Calculated properties

Br<sub>4</sub>CMgY<sub>2</sub> [#164] by rev-vdW-DF2 => total spin moment per formula unit 0.00 μB
BFe<sub>14</sub>Y<sub>2</sub> [#136] by BLYP => total magnetic moment 30.88 μB per formula unit